Computed values

Formula; Symmetry; Method; Result
NaMnF4; #14; r²SCAN+U; C46 -15.5 GPa
BaNb2N4; Cc; r2SCAN; "C44 30.5 GPa; C55 31.0 GPa; C66 22.4 GPa; C15 3.2 GPa; C25 -3.4 GPa; C35 -0.3 GPa"
Ag3MnF8; R-3; r²SCAN+U; "C11 110 GPa; C12 76.8 GPa; C13 38.9 GPa; C33 84.3 GPa; C44 6.6 GPa; C14 3.1 GPa"
FrTaB2O6; #31; r2SCAN; "C11 236 GPa; C12 59.7 GPa; C13 119 GPa; C22 114 GPa; C23 53.4 GPa; C33 231 GPa"
C16H20MnN8O6; #2; r²SCAN+rVV10; "C24 2.5 GPa; C25 0.3 GPa; C26 3.1 GPa; C34 -13.3 GPa; C35 -31.1 GPa; C36 9.4 GPa"
MoCrSi4; #123; r2SCAN; "C11 399 GPa; C12 118 GPa; C13 96.0 GPa; C33 533 GPa; C44 218 GPa; C66 197 GPa"
Zr6NiTe2; #189; r2SCAN; "C11 211 GPa; C12 82.8 GPa; C13 77.5 GPa; C33 194 GPa; C44 72.0 GPa"
Zr3SnO8; #215; r2SCAN; "C11 349 GPa; C12 162 GPa; C44 26.2 GPa"
scotlandite (lead sulfite); -; r2SCAN; "C44 16.1 GPa; C55 23.9 GPa; C66 23.8 GPa; C15 7.7 GPa; C25 2.6 GPa; C35 14.4 GPa"
CaMgAu6; Pmm2; r2SCAN; "C11 153 GPa; C12 93.3 GPa; C13 84.5 GPa; C22 117 GPa; C23 85.4 GPa; C33 140 GPa"
Fe12As5; #155; r2SCAN; "C11 186 GPa; C12 110 GPa; C13 89.9 GPa; C33 159 GPa; C44 57.9 GPa; C14 -10.0 GPa"
NiAuZn; #11; r2SCAN; "C11 182 GPa; C12 130 GPa; C13 124 GPa; C22 214 GPa; C23 139 GPa; C33 180 GPa"
Zr5Mn4Cu; #123; r2SCAN; "C11 143 GPa; C12 47.0 GPa; C13 74.1 GPa; C33 115 GPa; C44 59.3 GPa; C66 33.5 GPa"
ScV2O6; #8; r²SCAN+U; "C44 20.8 GPa; C55 74.3 GPa; C66 40.1 GPa; C15 7.6 GPa; C25 -33.3 GPa; C35 -28.6 GPa"
In2Ga3P3S3; #25; r2SCAN; "C11 121 GPa; C12 13.6 GPa; C13 36.7 GPa; C22 94.5 GPa; C23 33.7 GPa; C33 78.7 GPa"
Cu2Ag3Zn4; #12; r2SCAN; "C11 144 GPa; C12 116 GPa; C13 86.6 GPa; C22 124 GPa; C23 103 GPa; C33 145 GPa"
C10H9ClO3; #2; r²SCAN+rVV10; "C44 3.7 GPa; C55 10.9 GPa; C66 13.2 GPa; C14 0.1 GPa; C15 4.1 GPa; C16 -8.3 GPa"
LaRh2Al5; Immm; r2SCAN; "C11 159 GPa; C12 72.9 GPa; C13 53.9 GPa; C22 180 GPa; C23 83.9 GPa; C33 134 GPa"
SrAuTeO6; #5; r2SCAN; "C11 191 GPa; C12 96.3 GPa; C13 56.1 GPa; C22 205 GPa; C23 57.4 GPa; C33 99.2 GPa"
Sc2CuGa3; #25; r2SCAN; "C44 74.6 GPa; C55 72.0 GPa; C66 72.2 GPa"
AgCuSnTe3; #11; r²SCAN+rVV10; C46 -3.8 GPa
NbCoP; Pnma; r2SCAN; "C11 409 GPa; C12 183 GPa; C13 149 GPa; C22 385 GPa; C23 183 GPa; C33 398 GPa"
HfNiAl; #189; r2SCAN; "C11 263 GPa; C12 80.6 GPa; C13 132 GPa; C33 203 GPa; C44 122 GPa"
MnIrS3; R-3; r2SCAN; "C11 187 GPa; C12 84.7 GPa; C13 76.1 GPa; C33 120 GPa; C44 44.5 GPa; C14 3.3 GPa"